First-principles data

PBEsol gives tetragonal Cu2ZnSnSe4 [No. 121] a unit-cell volume of 362.9 Å³, a number of formula units Z of 2 and a volume per atom of 22.68 Å³. r2SCAN predicts that cubic MgSn3Sb3As [No. 221] has a unit cell volume (Z = 1) of 216.1 Å³ and a volume per atom of 27.01 Å³. MACE-MPA-0 (machine-learned potential) gives monoclinic NaAgGeS3 [No. 4] a unit cell volume of 295.5 Å³ and a number of atoms in the cell of 12. PBE+U gives Ni2CrO5 [Cmcm] a unit cell volume of 348.5 Å³ and a number of atoms in the cell of 32. PET-OMat-S (machine-learned potential) gives FeCo2NiB2 [Cm] a unit-cell volume (12 atoms) of 105.2 Å³. PBE gives diamond-cubic Ge [No. 227] a unit cell volume of 191.0 Å³, a number of atoms in the cell of 8 and a volume per atom of 23.87 Å³. PBE gives ErZn5 [P6/mmm] a volume of the unit cell (Z = 1) of 104.8 Å³. PBEsol gives Y2RuFeSi2 [P-4m2] a volume of the unit cell (6 atoms) of 107.7 Å³. r2SCAN predicts that orthorhombic Gd2TiO5 [No. 62] has a conventional cell volume of 445.1 Å³ and a number of formula units Z of 4. r2SCAN gives Rb2GdYS4 [R-3m] a unit-cell volume (hexagonal axes, Z = 3) of 665.5 Å³. PET-OMat-S (machine-learned potential) predicts that tetragonal LaGa3 [No. 139] has a unit cell volume (32 atoms) of 709.6 Å³ and a volume per atom of 22.18 Å³. r2SCAN gives rhombohedral InGa3Al3P7 [No. 160] a volume of the conventional unit cell (hexagonal axes, 42 atoms) of 887.6 Å³.